Calculated properties

film of Sb2Se3(100) on YPtSb(110) / r²SCAN+rVV10 / work of separation: 0.90 J/m2 / minimum interfacial distance: 2.57 Å / interface dipole (ID): 0.35 eV
Te2SeSO8 [Cm], uniaxial strain ε = +1% along [010] / PET-OMat-S (machine-learned potential) / strain energy per atom: 0.970 meV/atom / uniaxial stress (tension positive): 1.916 GPa
Sn2Zn2Sb3As [C2], holes / r²SCAN with spin–orbit coupling (remark: The undoped crystal's own electrons and holes change the coefficient by 10 μV/K or more up to 10¹⁸ per cm³ at 300 K, up to 10¹⁹ at 600 K and up to 10²⁰ at 900 K, and the second set's often at heavier doping and lower temperature too. Those values, of which some even have their sign reversed, hang on the gap, and on giving electrons and holes the same relaxation time. r2SCAN usually makes a gap too narrow. HSE06 gives these bands a gap of 0.35 eV) / Seebeck coefficient S at T = 900 K and doping concentration 1e+18 cm⁻³: -67 μV/K / Seebeck coefficient S at T = 900 K and doping concentration 1e+19 cm⁻³: 13 μV/K / Seebeck coefficient S at T = 900 K and doping concentration 1e+20 cm⁻³: 171 μV/K
L12 MnNi3 [Pm-3m] / r²SCAN+DMFT at 600 K with a fixed double counting, paramagnetic / maximum persistent local magnetic moment along one axis in the paramagnetic state (DMFT): 3.30 μ_B
hexagonal La2O3, complex formed by a missing La atom and Si incorporated on the La sublattice / HSE06 (remark: the host may rearrange around Si_La–v_La(+1); Si_La–v_La can rearrange into a lower defect) / net spin moment at charge +1: 1 μ_B
Cu3RuSi3 [P2_1/m] / r2SCAN / V/N: 12.8 Å³/atom
Mg2SiO4 [P-3m1], uniaxial strain ε = +2.4% along [11-20] / r2SCAN / softest optical mode frequency at q = 0 (negative if unstable): 155.0 1/cm / average high-frequency dielectric constant: 2.705 / long-wavelength refractive index n_∞ averaged over polarisation directions: 1.645 [measured: unstrained Mg2SiO4 (olivine): refractive index 1.651 (at 589 nm, mean index)]
V2U3Li2O15 [I4_1/amd] / HSE06 / calculated E_g (direct): 4.32 eV / calculated band gap in the presence of spin-orbit coupling: 3.93 eV / calculated direct band gap with SOC: 3.96 eV
CrMg2BaN4 [Pmn2_1] / r2SCAN / zz component of the Ba electric-field-gradient tensor in its principal axis system: -9.57 ×10²¹ V/m² / quadrupole asymmetry parameter for barium: 0.99 / magnitude of e²qQ/h at the Ba site: 54.6 MHz / highest NQR transition frequency for Ba: 31.5 MHz / zz component of the Mg electric-field-gradient tensor in its principal axis system: 1.52 ×10²¹ V/m² / quadrupole asymmetry parameter for magnesium: 0.71
NbB2 on ZnS(001) / r2SCAN / interface energy E_int: 0.384 J/m2
C18H22N4O4 [P-1] / r²SCAN+rVV10 / energy above the hull (EAH): 196 meV/atom / cohesive energy of the solid: 4.81 eV/atom / mass per unit volume: 1.44 g/cm3
SnCdAg2SeS3 [Cm] / r²SCAN+rVV10 and r²SCAN (remark: signs depend on the cell's orientation) / e31: 0.28 C/m2 / e32: -0.31 C/m2 / e33: -0.02 C/m2 / e35: 0.01 C/m2
Cs6Fe2O5 [Cm] / HSE06 / maximum absolute local magnetic moment on Fe (atomic-sphere integration): 3.25 μ_B / maximum absolute local magnetic moment on O (atomic-sphere integration): 0.14 μ_B
RuMgCa2O6 [P2_1/c] / r2SCAN / shear modulus G: 74.5 GPa / elastic modulus (E): 192 GPa / Poisson ratio (ν): 0.28 / mass per unit volume: 4.42 g/cm3 / bulk modulus −V(∂P/∂V): 148 GPa / universal anisotropy index A^U: 0.11
C21H24O11 [P1] / r²SCAN+rVV10 / energy above the hull (EAH): 222 meV/atom / cohesive energy of the solid: 4.87 eV/atom / mass per unit volume: 1.42 g/cm3
Nb2N3 [Pnma], (301) surface plane / LDA / γ_surf: 2.16 J/m2
RuLaSr2O6 [P2_1/c] / r2SCAN / electron effective mass along b: 0.76 m_0 / m_e*[100]: 0.96 m_0
InAuPdTi [F-43m] / r2SCAN / C_abs/V of a small sphere in water (400–700 nm): 11 μm²/μm³ / C_abs/V of a small sphere in water (700–1350 nm): 8.0 μm²/μm³
Sn8S3SeTe4 [R-3m], at the lattice parameters of Pb8S3SeTe4 / r2SCAN (remark: doubtful: the gap is so narrow that the bands may be crossed or inverted) / calculated E_g: 0.08 eV
ScRh2PtB [P4/mmm], on the lattice of ScRh2NiB / PBEsol / softest optical mode frequency at q = 0 (negative if unstable): -44.68 1/cm
Y3AlO6 [R-3], at 300 K / r2SCAN / lattice thermal conductivity (κ_l) along [100]: 10 W/m·K / lattice thermal conductivity κ_l in the b direction: 10 W/m·K / c-axis lattice thermal conductivity: 8.7 W/m·K
In3Cd2NaBa6 [Immm], +2% biaxial strain parallel to (010) / PBEsol / V/N: 37.7 Å³/atom
YTbRb2O4 [P-3m1], Zr incorporated on the Y sublattice, at the chemical potential limit most favorable to the defect / r²SCAN with HSE06 band edges (remark: further charges may be stable) / defect formation energy with E_F halfway between the VBM and CBM: -0.57 eV
Zn5Au [Cmmm] / r2SCAN / electronic DOS in a window of about ±0.2 eV centered on the Fermi energy: 0.253 states/eV per atom